compound  space group  functional  states at the Fermi level [per eV per atom]
Ca₃Pd₂Ag₂  Cmmm  r²SCAN  0.42
Zr7Co2Pd2  Imm2  r²SCAN  0.90
SrIn  I4/mmm  r²SCAN  0.47
ZrFe₂P₂  P-3m1  r²SCAN  0.62
Mg16Al12Ge  Cm  r²SCAN  0.36
Hf₄Zn₃In  Pmmm  r²SCAN  0.65
ScPt₅Zn₄  P4/mmm  r²SCAN  0.30
SrNiSn  P4/nmm  r²SCAN  0.83
Fe₃Ni₁₂Ge  P4/mmm  r²SCAN  0.59
Mg₉ZnIn₂  P4/mmm  r²SCAN  0.39
ScMg₂Au  P4mm  r²SCAN  0.41
CoGa₂  Cmcm  r²SCAN  0.27